DFT (r2SCAN) predicts that ScMoN₃ (Ama2) ((100) biaxial strain, ε = +1.5%) has a volume of 13.3 Å³/atom. PBEsol against the same mixture relaxed again predicts that ordered Cs₀.₅Rb₀.₅Au (R3̄m) (compare: mixture) has an energy in PBEsol above the mixture of its competing phases of 99 meV per atom. DFT (r2SCAN) predicts that NbRh₅Zn₂ (I4/mmm) has an interband ε2 (3 eV) of 24 and an interband ε2 (5 eV) of 7.2. DFT (r2SCAN) predicts that LaYMg₄ (F4̄3m) has a mean interband ε2 from 800 to 2500 nm of 47.